Computed values

CaIrGaAl [R3m, no. 160] / PET-OMAD-S (machine-learned potential) / unit-cell volume (hexagonal axes): 246.6 Å³ / number of formula units Z: 3
ScInS3 [I41/amd, no. 141] / r2SCAN meta-GGA / unit cell volume: 1873 Å³ / number of atoms in the cell: 80
Ta8Rh [I4/mmm, no. 139] / PET-OMat-S (machine-learned potential) / unit-cell volume (18 atoms): 319.1 Å³
InGaAsSb [R3m, no. 160] / MACE-MPA-0 (machine-learned potential) / volume of the unit cell (hexagonal axes): 356.8 Å³ / number of formula units Z: 3
CoInSb [F-43m, no. 216] / DFT (PBEsol) / volume of the unit cell: 228.6 Å³ / number of atoms in the cell: 12
Cu (copper) [Fm-3m, no. 225] / DFT (PBEsol) / unit cell volume: 45.11 Å³ / number of atoms in the cell: 4
rhombohedral tetraaluminium tricarbide / SOGGA / unit-cell volume (hexagonal axes, 21 atoms): 240.3 Å³
Sc2OSe2 [Ibam] / r2SCAN meta-GGA / unit cell volume (20 atoms): 363.4 Å³
TaPd2P2 [P-3m1, no. 164] / DFT-LDA / cell volume V (Z = 1): 75.90 Å³ / volume per atom: 15.18 Å³
MgCr2O4 (magnesium chromite) [I41/amd, no. 141] / PET-OMat-S (machine-learned potential) (remark: doubtful) / unit-cell volume (28 atoms): 305.6 Å³
W6AlSiC4 [P-6m2, no. 187] / DFT (PBEsol) / unit cell volume (12 atoms): 145.2 Å³
LiHgPb2 [P4/mmm, no. 123] / r2SCAN meta-GGA / volume of the unit cell (Z = 2): 199.6 Å³
Sn5Si3 [P-4m2] / r2SCAN meta-GGA / unit-cell volume: 231.0 Å³ / number of formula units Z: 1
Mn5S6 [P-31c, no. 163] / OFR2 (remark: not the ground state; doubtful) / unit cell volume (Z = 2): 319.6 Å³ / volume per atom: 14.53 Å³
Na2AcLaSe4 [P2/m] / SevenNet-0 (machine-learned potential) / unit cell volume: 241.2 Å³ / number of atoms in the cell: 8 / volume per atom: 30.15 Å³
MgMn2O4 (magnesium manganese(III) oxide) [Cmc21, no. 36] / vdW-DF-C09 / cell volume V: 265.6 Å³ / number of formula units Z: 4
Sr2BiI [R-3m, no. 166] / r2SCAN+rVV10 / cell volume (hexagonal axes, 12 atoms): 483.2 Å³ / volume per atom: 40.27 Å³
PbZnTe2 [R-3m] / DFT (PBEsol) / volume of the unit cell (hexagonal axes, 12 atoms): 331.5 Å³
NbVO4 [P212121, no. 19] / r2SCAN meta-GGA / cell volume: 274.6 Å³ / number of formula units Z: 4
SrPd4Ag2 [I4/mmm, no. 139] / r2SCAN meta-GGA / cell volume (Z = 2): 256.8 Å³
B1 indium monoarsenide / PET-MAD-S 1.6 (machine-learned potential) / conventional cell volume (8 atoms): 183.8 Å³ / volume per atom: 22.98 Å³
hcp Ag [P63/mmc] / r2SCAN meta-GGA / unit cell volume: 34.65 Å³ / number of atoms in the cell: 2 / volume per atom: 17.32 Å³
Rh2Sn3 [P63/mmc, no. 194] / DFT (PBEsol) / conventional cell volume: 201.1 Å³ / number of atoms in the cell: 10
GdPt8Sn [Amm2, no. 38] / r2SCAN meta-GGA / unit cell volume: 331.8 Å³ / number of formula units Z: 2 / volume per atom: 16.59 Å³